First-principles data

LiSr2F4 (P-3m1) | r2SCAN | volume of the unit cell 245.7 Å³ | number of atoms in the cell 14
C40 vanadium disilicide | LDA | unit cell volume 110.3 Å³ | number of formula units Z 3
Ba2Pt intermetallic (No. 225) | PBE | unit cell volume (12 atoms) 458.0 Å³
Y2InGe2 (P4/mbm) | r2SCAN | unit cell volume (10 atoms) 228.1 Å³